Computed values

Formula	Symmetry	Theory	Remark	Result
Tl2PbHfS4	P2/m	r²SCAN+rVV10	-	net moment per formula unit 0.00 μB
TaO	Pm-3m	r²SCAN	-	magnetic moment per formula unit 0.00 μB
Mn5Co3N2	Pmm2	LDA	doubtful; another spin order may be lower	M_tot 7.47 μB per formula unit
MnFe2F9	C2/m	PBE+U	another spin order may be lower	total magnetic moment 14.00 μB per formula unit
Pt6ZnSb	Fm-3m	r²SCAN	-	net magnetisation per formula unit 0.00 Bohr magnetons
HfTaMn2	I41/amd	MGGAC	-	net magnetisation per formula unit 0.47 Bohr magnetons
orthorhombic TbMnO3	-	rVV10	in its own antiferromagnetic order; 4f moments left out	net moment 0.00 μB/formula unit
Ta2PtS6	P-3m1	r²SCAN	the magnetic order is undecided	magnetic moment 1.4 μB/formula unit